Simulation summary

Formula & Symmetry & Method & Remark & Result \\
\hline
Hf$_3$InO & Cmcm & DFT-r2SCAN & - & cell volume V (Z = 4) 352.0 Å³ \\
LaWN$_3$ & R3c & DFT-r2SCAN & - & cell volume V (hexagonal axes) 389.1 Å³; number of formula units Z 6 \\
TaWS$_2$Se$_2$ & P3m1 & r²SCAN+D3(BJ) & - & cell volume V (Z = 1) 119.9 Å³; volume per atom 19.98 Å³ \\
HfZr$_2$N$_3$ & P$\bar{6}$m2 & DFT-PBEsol & - & cell volume V (12 atoms) 139.7 Å³ \\
β-Ga2O3 & C2/m & CHGNet 0.3.0 (machine-learned potential) & - & cell volume V 219.2 Å³; number of formula units Z 4 \\
ZnSe & P6$_3$/mmc & DFT-PBEsol & - & cell volume V (4 atoms) 73.81 Å³ \\
ordered In$_{0.75}$Al$_{0.25}$P$_{0.5}$Sb$_{0.5}$ & Amm2 & PET-OMAD-S (machine-learned potential) & - & cell volume V (16 atoms) 452.8 Å³ \\
Ca$_3$Au$_2$Sn$_4$ & C2/m & DFT-r2SCAN & - & cell volume V 457.2 Å³; number of atoms in the cell 18; volume per atom 25.40 Å³ \\
zincblende AlP & - & DFT-r2SCAN & - & cell volume V 164.5 Å³; number of formula units Z 4; volume per atom 20.56 Å³ \\
CdIn2GeO6 & R-3 & DFT-r2SCAN & - & cell volume V (hexagonal axes) 365.0 Å³; number of formula units Z 3; volume per atom 12.17 Å³ \\
Zn$_3$Bi$_2$ & Pn$\bar{3}$m & DFT-PBEsol & - & cell volume V 269.1 Å³; number of atoms in the cell 10 \\
β-GaSe & P6$_3$/mmc & PBE+D3 & - & cell volume V 201.1 Å³; number of formula units Z 4 \\
LaCuAs & P6$_3$/mmc & DFT (LDA) & - & cell volume V 121.8 Å³; number of formula units Z 2 \\
Zn$_2$Ga$_2$Se$_5$ & P$\bar{3}$m1 & PBE+D3(BJ) & - & cell volume V (9 atoms) 180.5 Å³ \\
ScZr2AgCu2Al3 & Amm2 & DFT-PBEsol & - & cell volume V (Z = 2) 304.9 Å³ \\
AgFeI4 & I-4 & MACE-MPA-0 (machine-learned potential) & not the ground state & cell volume V (12 atoms) 513.0 Å³ \\
Y2O2Te & I4/mmm & DFT-PBE & - & cell volume V 194.0 Å³; number of formula units Z 2; volume per atom 19.40 Å³ \\
La$_4$Bi$_2$O & I4/mmm & r²SCAN+rVV10 & - & cell volume V (14 atoms) 415.8 Å³ \\
Al$_4$P$_3$As & R3m & GFN1-xTB (tight binding) & - & cell volume V (hexagonal axes) 515.2 Å³; number of formula units Z 3 \\
RbNaTeBr$_6$ & P312 & r²SCAN+rVV10 & - & cell volume V 332.8 Å³; number of formula units Z 1 \\
NaMgIrO$_4$ & Imma & DFT-r2SCAN & - & cell volume V 339.4 Å³; number of atoms in the cell 28 \\
Na$_2$CN$_2$ & C2/m & r²SCAN+rVV10 & - & cell volume V 125.6 Å³; number of formula units Z 2 \\
BaRhWO$_6$ & P312 & MACE-MPA-0 (machine-learned potential) & - & cell volume V 143.4 Å³; number of atoms in the cell 9 \\
ordered Sc$_{0.875}$Al$_{0.125}$N & Cmmm & PET-OMat-S (machine-learned potential) & - & cell volume V (32 atoms) 358.3 Å³ \\